Simulation summary

r2SCAN+U+rVV10 gives MnPb2SrCl8 in P2/m a mean Bader charge (Sr) of 1.64 e, a mean Bader charge (Pb) of 1.35 e, a mean Bader charge (Mn) of 1.48 e and a mean Bader charge (Cl) of -0.73 e. r2SCAN meta-GGA predicts that WNb2 in Fmmm has a mean Bader charge (Nb) of 0.24 e and a mean Bader charge (W) of -0.49 e. r2SCAN+U gives WLi2F6 in P42/mnm a mean Bader charge (Li) of 0.92 e, a mean Bader charge (W) of 2.75 e and a mean Bader charge (F) of -0.77 e. r2SCAN meta-GGA gives AgZn5Ga2 in I4/mmm a mean Bader charge (Ag) of -0.34 e, a mean Bader charge (Zn) of 0.09 e and a mean Bader charge (Ga) of -0.05 e. r2SCAN meta-GGA gives Al3Pt4TiY2 in P-4m2 a mean Bader charge (Y) of 1.79 e, a mean Bader charge (Ti) of 1.40 e, a mean Bader charge (Pt) of -2.62 e and a mean Bader charge (Al) of 1.83 e. r2SCAN meta-GGA predicts that Ir5Ru4 in I4/mmm has a mean Bader charge (Ru) of 0.24 e and a mean Bader charge (Ir) of -0.19 e. r2SCAN+rVV10 gives InBa2Se4 in P21/m a mean Bader charge (Ba) of 1.46 e, a mean Bader charge (In) of 1.03 e and a mean Bader charge (Se) of -0.99 e. r2SCAN+rVV10 predicts that CdSnAsP in R3m has a mean Bader charge (Cd) of 0.60 e, a mean Bader charge (Sn) of 0.85 e, a mean Bader charge (As) of -0.65 e and a mean Bader charge (P) of -0.80 e. r2SCAN meta-GGA predicts that Cs2GeF4 in P21/m has a mean Bader charge (Cs) of 0.91 e, a mean Bader charge (Ge) of 1.42 e and a mean Bader charge (F) of -0.81 e. r2SCAN meta-GGA gives VRu2Rh5 in Fmm2 a mean Bader charge (V) of 1.26 e, a mean Bader charge (Ru) of 0.04 e and a mean Bader charge (Rh) of -0.27 e. r2SCAN+rVV10 predicts that Sb in Cmce has a mean Bader charge (Sb) of 0.00 e. r2SCAN meta-GGA gives Zn3V2Ti4C3 in C2/c a mean Bader charge (Ti) of 1.50 e, a mean Bader charge (V) of 1.19 e, a mean Bader charge (Zn) of -0.80 e and a mean Bader charge (C) of -1.98 e. r2SCAN meta-GGA gives Ti5NbGa4 in P4/mmm a mean Bader charge (Ti) of 0.97 e, a mean Bader charge (Nb) of -0.61 e and a mean Bader charge (Ga) of -1.06 e. r2SCAN meta-GGA predicts that Zr2TiC3 in P-3m1 has a mean Bader charge (Zr) of 1.98 e, a mean Bader charge (Ti) of 1.80 e and a mean Bader charge (C) of -1.92 e. r2SCAN+rVV10 gives KSe3 in C2 a mean Bader charge (K) of 0.82 e and a mean Bader charge (Se) of -0.27 e. r2SCAN meta-GGA gives GaTlSiO4 in P31c a mean Bader charge (Tl) of 0.81 e, a mean Bader charge (Ga) of 2.02 e, a mean Bader charge (Si) of 3.33 e and a mean Bader charge (O) of -1.54 e. r2SCAN meta-GGA gives B33 PdZr a mean Bader charge (Zr) of 1.62 e and a mean Bader charge (Pd) of -1.62 e. r2SCAN meta-GGA predicts that AlCuLa in P21/c has a mean Bader charge (La) of 1.27 e, a mean Bader charge (Cu) of -1.60 e and a mean Bader charge (Al) of 0.32 e. r2SCAN+rVV10 gives RbP15 in P-1 a mean Bader charge (Rb) of 0.81 e and a mean Bader charge (P) of -0.05 e. r2SCAN meta-GGA gives InMnCu2S4 in I-42m a mean Bader charge (Cu) of 0.60 e, a mean Bader charge (Mn) of 1.22 e, a mean Bader charge (In) of 1.32 e and a mean Bader charge (S) of -0.93 e. r2SCAN+rVV10 predicts that NiCsS in C2/m has a mean Bader charge (Cs) of 0.74 e, a mean Bader charge (Ni) of 0.25 e and a mean Bader charge (S) of -0.99 e. r2SCAN meta-GGA gives Au4Ag3Mn in I4/mmm a mean Bader charge (Mn) of 1.04 e, a mean Bader charge (Ag) of 0.15 e and a mean Bader charge (Au) of -0.37 e. r2SCAN meta-GGA predicts that BaF4 in R-3m has a mean Bader charge (Ba) of 1.77 e and a mean Bader charge (F) of -0.44 e. r2SCAN meta-GGA gives SnPdRuSc in F-43m a mean Bader charge (Sc) of 1.56 e, a mean Bader charge (Ru) of -1.03 e, a mean Bader charge (Pd) of -0.85 e and a mean Bader charge (Sn) of 0.31 e. r2SCAN+rVV10 gives W3Te4 in R-3 a mean Bader charge (W) of 0.59 e and a mean Bader charge (Te) of -0.44 e. r2SCAN meta-GGA predicts that Al8La3Sr in R3m has a mean Bader charge (Sr) of 1.18 e, a mean Bader charge (La) of 1.10 e and a mean Bader charge (Al) of -0.56 e. r2SCAN meta-GGA predicts that GaIn2Au8 in Immm has a mean Bader charge (Au) of -0.34 e, a mean Bader charge (In) of 0.93 e and a mean Bader charge (Ga) of 0.82 e. r2SCAN+U gives Ti2Si2O7 in C2/m a mean Bader charge (Ti) of 2.12 e, a mean Bader charge (Si) of 3.34 e and a mean Bader charge (O) of -1.56 e. r2SCAN meta-GGA gives Hf2Se3 in P21/m a mean Bader charge (Hf) of 1.77 e and a mean Bader charge (Se) of -1.18 e. r2SCAN meta-GGA gives SrAs3F15 in P212121 a mean Bader charge (Sr) of 1.80 e, a mean Bader charge (As) of 2.89 e and a mean Bader charge (F) of -0.70 e. r2SCAN meta-GGA gives ordered Sr3Mg0.5Zn0.5 in I4/mmm a mean Bader charge (Sr) of 0.58 e, a mean Bader charge (Mg) of -1.71 e and a mean Bader charge (Zn) of -1.76 e. r2SCAN meta-GGA gives NaCl-type CuBr a mean Bader charge (Cu) of 0.59 e and a mean Bader charge (Br) of -0.59 e.